DFT results

SrFe2PN in Cmcm by DFT (r2SCAN) => nearest neighbours (Fe–N) 1.85 Å, nearest neighbours (Fe–P) 2.43 Å, nearest neighbours (Sr–N) 2.62 Å
paraelectric antimony sulfide iodide in Pnma by r2SCAN+rVV10 => nearest neighbours (Sb–S) 2.48 Å, nearest neighbours (Sb–I) 3.11 Å